sphalerite (ZnS) was studied in PET-OMat-S (machine-learned potential), where its cell volume V (Z = 4) equals 161.6 Å³.
tetragonal AuAgRb2C4 (I4/mmm) was studied in DFT (r2SCAN), where its cell volume equals 423.4 Å³ and its number of atoms in the cell equals 16.